1. orthorhombic sodium azide (space group Pmmn): DFT-HSE06 unit-cell volume (Z = 2) 112.7 Å³
2. Ca2Ge3Cl2F12 (space group P1): r2SCAN+rVV10 unit-cell volume (Z = 1) 308.6 Å³